According to HSE06 + SOC, holes in Ba3YIrO6 (space group R-3c) (remark: The holes are so heavy that they may hop rather than move in bands, which the calculation assumes) has a Seebeck coefficient at 300 K and a carrier concentration of 1e+18 cm⁻³ of 758 uV/K, a Seebeck coefficient at 300 K and a carrier concentration of 1e+19 cm⁻³ of 559 uV/K, a Seebeck coefficient at 300 K and a carrier concentration of 1e+20 cm⁻³ of 360 uV/K and a Seebeck coefficient at 300 K and a carrier concentration of 1e+21 cm⁻³ of 156 uV/K.

At the r2SCAN+U level, monoclinic SrCr(PO$_{4}$)$_{2}$ (space group C2/m, monoclinic) shows a Curie–Weiss temperature of 30 K.

At the MACE-MPA-0 (machine-learned potential) level, monoclinic CoAgInSe$_{3}$ (space group Cm, monoclinic) (remark: not the ground state; without LO-TO splitting) shows a top zone-centre optical mode of 215 cm-1.

At the r2SCAN level, tetragonal Ca$_{3}$ScZn$_{4}$ (space group P4/mmm, tetragonal) shows a Sc 3d orbital occupancy per atom of 2.2, a centroid of the occupied Sc 3d PDOS (E$_{F}$ = 0) of -1.41 eV, a Zn 3d orbital occupancy per atom of 10 and a centroid of the occupied Zn 3d PDOS (E$_{F}$ = 0) of -7.19 eV.

At the r2SCAN+rVV10 with HSE06 band edges level, P-31m BaSb2O6(11-20) on I41/amd HfSiO4(110) shows an E$_{v}$(BaSb$_{2}$O$_{6}$) - E$_{v}$(HfSiO$_{4}$) of 0.45 eV and an E$_{c}$(BaSb$_{2}$O$_{6}$) - E$_{c}$(HfSiO$_{4}$) of -1.98 eV.

At the r2SCAN level, orthorhombic Y$_{2}$Fe$_{3}$Si$_{5}$ (space group Ibam, orthorhombic) shows an E$_{f}$ of -0.6 eV atom⁻¹.

At the r2SCAN+rVV10 level, triclinic C$_{15}$H$_{12}$N$_{2}$O (space group P-1, triclinic) shows a C 2p orbital occupancy per atom of 2.8, an occupied C 2p band center relative to the valence band maximum of -4.64 eV, a H 1s orbital occupancy per atom of 0.7, an occupied H 1s band center relative to the valence band maximum of -5.41 eV, an O 2p orbital occupancy per atom of 4.1 and an occupied O 2p band center relative to the valence band maximum of -4.89 eV.

According to r2SCAN, CrB4 (space group Pnnm) has an orbital-resolved DOS at E$_{F}$ for Cr 3d (eV⁻¹ per Cr atom) of 0.26 and an orbital-resolved DOS at E$_{F}$ for B 2p (eV⁻¹ per B atom) of 0.024.

According to r2SCAN, YSc2GaN4 (space group Pm) has a theoretical minimum vertical band gap of 2.217 eV.

According to r2SCAN+rVV10 with HSE06 band edges, an O atom occupying a Sb lattice site ($\mathrm{O_{Sb}}$) in orthorhombic Ca$_{5}$Ga$_{2}$Sb$_{6}$ (space group Pbam, orthorhombic) (4h site at (0.02, 0.4, 0.5), under the most favorable growth conditions for the defect) has a charge-state -1 formation energy (E$_{F}$ at the VB maximum) of 1.42 eV.

According to r2SCAN+rVV10, Bi2Sn2Te5 (space group P-3m1) has a rigidity modulus of 22.3 GPa, an E-modulus of 55.0 GPa, a Poisson's ratio of 0.23, a crystallographic density D$_{x}$ of 7.11 g cm⁻³, a bulk modulus under hydrostatic loading of 33.2 GPa and a universal anisotropy index (5G_V/G$_{R}$ + K$_{V}$/K$_{R}$ − 6) of 1.7.

According to r2SCAN, monoclinic ordered Hf$_{0.375}$Ti$_{0.625}$Si (space group Pm, monoclinic) has an average DOS within approximately ±0.4 eV of the Fermi level of 0.339 states/eV per atom.